When La2InSe4Cl (#26) is calculated with r2SCAN+rVV10, the magnetic moment is 0.00 μB per formula unit.
We ran r2SCAN+U on BiFe2SbO6 (#146) and found that its magnetic moment is 0.00 μB/formula unit.
When Y8NiPd2 (C2/m) is calculated with r²SCAN, the magnetic moment is 0.00 μB/formula unit.
When InAlO (P3) is calculated with r²SCAN, the total magnetic moment per formula unit is 0.00 μB.
When intermetallic NiPd2Zn (#225) is calculated with optB88-vdW (remark: other calculations of this phase find no net moment), the magnetic moment per formula unit is 0.54 μB.
When N3SO2F (#19) is calculated with r2SCAN+rVV10, the total spin moment is 0.00 μB/formula unit.
We ran r²SCAN on intermetallic YVFe11 (#44) and found that its total magnetic moment is 24.93 μB per formula unit.
We ran r2SCAN+rVV10 on CaSnS2 (calcium tin sulfide) (#63) and found that its magnetic moment is 0.00 μB/formula unit.
When PbDyBi3Si3O13 (P21) is calculated with r²SCAN (remark: 4f moments left out), the total spin moment is 0.00 μB/formula unit.
When rhombohedral FeF3 is calculated with r²SCAN, the total spin moment is 0.00 μB/formula unit.
When ZrV2O7 (R-3m) is calculated with r2SCAN+U, the total spin moment is 0.00 μB/formula unit.
When LiCu2O2 (lithium copper oxide) (#62) is calculated with r²SCAN, the net moment is 0.00 μB/formula unit.
When Fe2WCSn (#123) is calculated with LDA (remark: another spin order may be lower), the magnetic moment is 3.57 μB per formula unit.
We ran r²SCAN on Sr2P (strontium phosphide) (#227) and found that its net moment per formula unit is 0.00 μB.
We ran r²SCAN on CeFe2Ge2 (cerium iron germanide) (#139) and found that its magnetic moment is 6.22 μB/formula unit.
When Ca2AsCl (#166) is calculated with r2SCAN+rVV10, the magnetic moment is 0.00 μB/formula unit.
When Ir3Si (iridium silicide) (#140) is calculated with r²SCAN, the total spin moment per formula unit is 0.00 μB.
When RbBa2AgO4 (rubidium barium silver oxide) (#139) is calculated with r2SCAN+rVV10, the magnetic moment is 0.00 μB/formula unit.
When Ho3Er3MnBi2 (P-62m) is calculated with r²SCAN (remark: 4f moments left out), the magnetic moment is 1.06 μB/formula unit.
When NaNiP (sodium nickel phosphide) (#129) is calculated with r2SCAN+rVV10, the total magnetic moment is 0.00 μB per formula unit.
When Sr2PdHg (Fm-3m) is calculated with r2SCAN+rVV10, the magnetic moment per formula unit is 0.00 μB.
We ran r²SCAN on BaPtF4 (I4/mcm) and found that its magnetic moment is 0.00 μB per formula unit.
We ran r2SCAN+rVV10 on intermetallic CoNi4 (#87) and found that its magnetic moment is 4.79 μB per formula unit.
When CaNi4O8 (R-3m) is calculated with GGA-PBEsol (remark: other calculations of this phase find no net moment), the total magnetic moment per formula unit is 1.79 μB.